Calculated properties

Within r2SCAN+U, monoclinic FeO [C2/m, No. 12] is found to have an average altermagnetic spin splitting of 0.000 eV, a max. AM spin splitting of 0.00 eV and a maximum spin polarization of the current over all directions of 0.0 %.